A-type Y2O3
functional: DFT (LDA)
unit-cell volume (Z = 1): 63.87 Å³

V2EuO2F8 (P-1, triclinic)
functional: r2SCAN+rVV10
unit-cell volume (13 atoms): 164.2 Å³

GeSiO4 (Cmmm, orthorhombic)
functional: MACE-MPA-0 (machine-learned potential)
unit-cell volume: 106.4 Å³
number of formula units Z: 2

Al8In10ZnSiP20 (P1, triclinic)
functional: r2SCAN+rVV10
unit-cell volume (Z = 1): 902.4 Å³

Sb3S3O (P63/m, hexagonal)
functional: DFT (LDA)
unit-cell volume (14 atoms): 325.4 Å³

2MC-Sb5O7I
functional: r2SCAN+rVV10
unit-cell volume: 987.5 Å³
number of atoms in the cell: 52

SnMnBa2O6 (P-3m1, trigonal)
functional: SevenNet-l3i5 (machine-learned potential)
unit-cell volume: 161.3 Å³
number of formula units Z: 1

Fe4Mn3CrTi3Zr (Cm, monoclinic)
functional: DFT-r2SCAN
unit-cell volume (24 atoms): 338.9 Å³

NbTaO5 (Pmn21, orthorhombic)
functional: PET-OMat-S (machine-learned potential)
unit-cell volume: 201.6 Å³
number of formula units Z: 2

ScTiLa2O6 (P4/mmm, tetragonal)
functional: PET-OMat-S (machine-learned potential)
unit-cell volume (10 atoms): 129.7 Å³

AlInN2 (P3m1, trigonal)
functional: DFT-PBE
unit-cell volume: 159.2 Å³
number of formula units Z: 3

CrScO3 (R3c, rhombohedral)
functional: DFT-PBE
unit-cell volume (hexagonal axes): 320.7 Å³
number of atoms in the cell: 30

RbIrS2 (R-3m)
functional: DFT-PBEsol
unit-cell volume (hexagonal axes): 245.4 Å³
number of formula units Z: 3

Sr3MgGeP4 (Pnna)
functional: DFT-r2SCAN
unit-cell volume: 958.0 Å³
number of formula units Z: 4
volume per atom: 26.61 Å³

ZrHfS2Te2 (P3m1, trigonal)
functional: DFT (LDA)
unit-cell volume: 149.9 Å³
number of formula units Z: 1
volume per atom: 24.98 Å³

SiO2 (Pccn, orthorhombic)
functional: non-SCC DFTB (tight binding)
unit-cell volume (Z = 8): 313.2 Å³
volume per atom: 13.05 Å³